## Au1 F6 Nb1 (R-3)
r2SCAN results
unit cell volume (hexagonal axes): 388.8 Å³
number of atoms in the cell: 24
volume per atom: 16.20 Å³

## Ca2 Rh3 Zn1 (R-3m)
r2SCAN results
unit cell volume (hexagonal axes, Z = 3): 317.3 Å³

## Au2 Cd1 Se2 Si1 Te2 (C2)
PBEsol results
unit cell volume: 416.6 Å³
number of formula units Z: 2
volume per atom: 26.04 Å³

## spinel CdIn2Se4
PET-MAD-S 1.6 (machine-learned potential) results
unit cell volume (Z = 8): 1490 Å³
volume per atom: 26.60 Å³

## Al1 O4 W1 (P-3m1)
PET-OMat-S (machine-learned potential) results
unit cell volume (Z = 2): 193.2 Å³
volume per atom: 16.10 Å³

## Co1 Cr1 Pt2 (P4/mmm)
PBE results
unit cell volume: 55.32 Å³
number of formula units Z: 1
volume per atom: 13.83 Å³

## Hg4 Se1 Te4 Zn1 (R3m)
PET-OMAD-S (machine-learned potential) results
unit cell volume (hexagonal axes): 963.4 Å³
number of formula units Z: 3
volume per atom: 32.11 Å³

## As1 Hf1 Ni5 (P4/mmm)
r2SCAN results
unit cell volume (Z = 1): 90.31 Å³
volume per atom: 12.90 Å³

## As1 Cu2 Mn2 Sb1 (P2_1/m)
SevenNet-0 (machine-learned potential) results
unit cell volume (12 atoms): 190.5 Å³

## Al2 Sc1 (P6/mmm)
TM results
unit cell volume: 53.88 Å³
number of formula units Z: 1

## B1 InN
LAK results
unit cell volume (8 atoms): 104.3 Å³

## As4 Be1 Mg1 Sn2 (I-4)
HSE06 results
unit cell volume: 395.9 Å³
number of formula units Z: 2
volume per atom: 24.74 Å³

## Cu2 S1 Te1 (R3m)
r2SCAN results
unit cell volume (hexagonal axes): 742.8 Å³
number of formula units Z: 9

## MgC2 (P42/mnm)
r2SCAN results
unit cell volume: 76.44 Å³
number of formula units Z: 2

## Hf1 Mo1 N3 Nb1 (P312)
r²SCAN+rVV10 results
unit cell volume (Z = 2): 129.8 Å³

## Ge1 Pt1 Y1 (P-6m2)
r2SCAN results
unit cell volume: 118.6 Å³
number of atoms in the cell: 6

## hollandite RbV4O8
r2SCAN results
unit cell volume: 293.3 Å³
number of formula units Z: 2

## Ag1 Li1 N2 S2 Ti2 (Pmm2)
r²SCANh results
unit cell volume: 112.4 Å³
number of formula units Z: 1
volume per atom: 14.05 Å³

## Co2 Ni8 Pt1 (C2/m)
MACE-MPA-0 (machine-learned potential) results
unit cell volume: 251.4 Å³
number of formula units Z: 2

## O6 Si2 Ti1 (C2)
rigid-ion Morse (force field) results
unit cell volume: 258.5 Å³
number of formula units Z: 2
volume per atom: 14.36 Å³

## Ga2 N1 (P222_1)
r2SCAN results
unit cell volume: 933.2 Å³
number of atoms in the cell: 66

## Sc1 Y2 (R3m)
r2SCAN results
unit cell volume (hexagonal axes, Z = 3): 274.4 Å³

## ZrNb2WC4 (C2/m)
r2SCAN results
unit cell volume (16 atoms): 182.1 Å³

## Ba2HfOS3 (Immm)
MS1 results
unit cell volume: 340.4 Å³
number of formula units Z: 2
volume per atom: 24.32 Å³

## Hf1 N4 Ti2 Zr1 (P4mm)
revPBE results
unit cell volume: 88.84 Å³
number of formula units Z: 1
volume per atom: 11.10 Å³

## cubic perovskite RbMnF3
HSE06 results
unit cell volume: 77.20 Å³
number of atoms in the cell: 5
volume per atom: 15.44 Å³

## Al3 Ga1 Mn1 Rh2 (R3m)
r2SCAN results
unit cell volume (hexagonal axes): 310.4 Å³
number of atoms in the cell: 21

## Ge4 Ni1 Pd1 (R-3m)
PBEsol results
unit cell volume (hexagonal axes, 18 atoms): 297.8 Å³
volume per atom: 16.55 Å³

## TiO2 (Pnma)
Buckingham (force field) results
remark: doubtful: it relaxed to a cell whose proportions differ from the given one's by over 8%
unit cell volume (Z = 4): 206.2 Å³

## Mn2GeSiAs4 (I-4)
PBEsol results
remark: not the ground state
unit cell volume: 353.5 Å³
number of formula units Z: 2
volume per atom: 22.09 Å³

## H1 Nd1 S1 (P4/nmm)
PBE results
unit cell volume: 99.36 Å³
number of atoms in the cell: 6
volume per atom: 16.56 Å³

## Bi1 Sb1 Sr4 (I4mm)
PBEsol results
unit cell volume: 443.4 Å³
number of atoms in the cell: 12
volume per atom: 36.95 Å³